Calculated properties

formula & symmetry & case & method & remark & result \\
\hline
sinoite (Si2ON2) & - & hydrogen-for-nitrogen substitution, optimal growth conditions for forming the defect & r2SCAN with HSE06 band edges & further charges may be stable & defect formation energy with E_F halfway between the VBM and CBM 3.57 eV \\
TaMoB & Cmcm & (001) surface, 7.9 Å film & r2SCAN+rVV10+SOC & - & computed bandgap energy 0.00 eV \\